## CdHgSTe [#160]
PBEsol results
conventional cell volume (hexagonal axes): 356.4 Å³
number of formula units Z: 3

## Bi₂S₂Se [#58]
PBEsol results
unit cell volume (Z = 2): 293.8 Å³

## La₃BiO₃ [#12]
MACE-MPA-0+D3(BJ) (machine-learned potential) results
cell volume V: 616.6 Å³
number of formula units Z: 4

## SrGe2Sb2 [C2/m]
SevenNet-0 (machine-learned potential) results
unit-cell volume: 294.5 Å³
number of formula units Z: 2
volume per atom: 29.45 Å³

## CsAlCl₂Br₂ [#160]
r2SCAN results
cell volume (hexagonal axes): 554.2 Å³
number of formula units Z: 3

## BaPbCr₂O₈ [#12]
r2SCAN results
unit cell volume (Z = 2): 412.6 Å³

## Ca₈As₅Br [#82]
r2SCAN+rVV10 results
cell volume (28 atoms): 711.5 Å³

## ThCu2P2 [P-3m1]
r2SCAN results
unit-cell volume (5 atoms): 90.30 Å³
volume per atom: 18.06 Å³